Calculated properties

formula, symmetry, system, functional, remark, result
SrCu2Au3, P6/mmm, -, DFT (r2SCAN), -, energy of formation -0.38 eV/atom
SrYAgSe3, P2_1/m, -, DFT (r2SCAN), -, r2SCAN gap without the coupling 1.24 eV
LaCo2B2, I4/mmm, -, "r2SCAN, from the optical spectrum", -, plasma energy of the free electrons 3.83 eV
a-Hf0.7Mg0.22Si0.08O1.295N0.324, -, -, r2SCAN+rVV10, a learned potential made the glass, density 8.035 g/cm³; Young's modulus 141.602 GPa; mean coordination of the cations 5.659; mean bond length 2.077 Å; formation energy -3.104 eV/atom
Hf2Ge, I4/mcm, uniaxial strain ∥ [110]: +0.5%, DFT-PBEsol, -, lowest optical phonon at the zone centre (negative if imaginary) 93.62 cm⁻¹
ZnFeTi(PO4)3, R3c, -, r2SCAN+U, -, rms displacement along one axis at 298 K (Zn) 0.112 Å; rms displacement along one axis at 298 K (Fe) 0.071 Å; rms displacement along one axis at 298 K (Ti) 0.068 Å; rms displacement along one axis at 298 K (P) 0.069 Å; rms displacement along one axis at 298 K (O) 0.099 Å
Mg3WO6, R-3, Mn atom occupying a Mg lattice site, r2SCAN with HSE06 band edges, further charges may be stable, zero phonon line (electron capture at charge +2) 2.64 eV; relaxation energy (electron capture at charge +2) 1.32 eV; mean phonon energy (electron capture at charge +2) 65 meV; lower bound on the Huang Rhys factor (electron capture at charge +2) 20.4; classical barrier to nonradiative capture (electron capture at charge +2) 0.33 eV; emission peak if radiative (electron capture at charge +2) 1.32 eV
C5H3ClCuN2O2, Pc, -, r2SCAN+rVV10, -, nearest neighbours (C–H) 1.08 Å; nearest neighbours (C–O) 1.24 Å; nearest neighbours (C–N) 1.33 Å; nearest neighbours (Cu–O) 1.95 Å; nearest neighbours (Cu–Cl) 2.22 Å
CoNiIr2, C2/m, -, DFT (r2SCAN), -, states at the Fermi level 0.98 per eV per atom
Rb2MnTeO6, P-31c, -, hybrid DFT (HSE06), -, sizes of the largest moments within atomic spheres (Mn) 2.70 μB
cubic ZrRh3 (100)/trigonal SrZn2P2 (10-11) junction, -, -, r2SCAN+rVV10, -, shortest distance across 2.26 Å; interface dipole 1.73 eV
Ba2PdP2, C2/m, -, r2SCAN+rVV10, -, states at the Fermi level 0.50 per eV per atom